Calculated properties

With SevenNet-0+D3(BJ) (machine-learned potential), we obtain for XeF2 (I4/mmm, tetragonal) a volume of the conventional unit cell of 135.2 Å³ and a number of atoms in the cell of 6.
With DFT (PBEsol), we obtain for AlNb3 intermetallic (R-3m, rhombohedral) a volume of the conventional unit cell (hexagonal axes, Z = 3) of 203.8 Å³.